Calculated properties

PBEsol run on Al₂Zn₂CaGe₂ (P3̄m1) finished: resistivity of a square wire of width 8 nm at room temperature = 36.3 micro-ohm cm